Computed values

monoclinic WO2 (P21/c) was studied in r2SCAN+U (remark: without scattering by spins), where its lattice thermal conductivity along the a axis at 300 K from the Boltzmann transport equation with r2SCAN+U equals 14.27 W m-1 K-1, its lattice thermal conductivity along the b axis at 300 K (BTE, r2SCAN+U) equals 25.39 W m-1 K-1, its κL along c at 300 K (r2SCAN+U, phonon BTE) equals 22.74 W m-1 K-1, its r2SCAN+U Boltzmann-transport lattice thermal conductivity κl along the highest-κ direction at 300 K equals 25.39 W m-1 K-1 and its average lattice thermal conductivity of the isotopically pure crystal at 300 K (BTE, r2SCAN+U) equals 21.59 W m-1 K-1. Cu2CoSiO5 (C2/m) was studied in r2SCAN+U (remark: without scattering by spins), where its lattice thermal conductivity along the a axis at 300 K from the Boltzmann transport equation with r2SCAN+U equals 4.76 W m-1 K-1, its lattice thermal conductivity along the b axis at 300 K (BTE, r2SCAN+U) equals 4.19 W m-1 K-1, its κL along c at 300 K (r2SCAN+U, phonon BTE) equals 6.98 W m-1 K-1, its r2SCAN+U Boltzmann-transport lattice thermal conductivity κl along the highest-κ direction at 300 K equals 7.28 W m-1 K-1 and its average lattice thermal conductivity of the isotopically pure crystal at 300 K (BTE, r2SCAN+U) equals 4.69 W m-1 K-1. Within r2SCAN+U, Cr2O(PO4) (C2/c) (remark: without scattering by spins) is found to have a lattice thermal conductivity along the a axis at 300 K from the Boltzmann transport equation with r2SCAN+U of 9.34 W m-1 K-1, a lattice thermal conductivity along the b axis at 300 K (BTE, r2SCAN+U) of 4.93 W m-1 K-1, a κL along c at 300 K (r2SCAN+U, phonon BTE) of 6.01 W m-1 K-1, a r2SCAN+U Boltzmann-transport lattice thermal conductivity κl along the highest-κ direction at 300 K of 9.35 W m-1 K-1 and an average lattice thermal conductivity of the isotopically pure crystal at 300 K (BTE, r2SCAN+U) of 6.50 W m-1 K-1.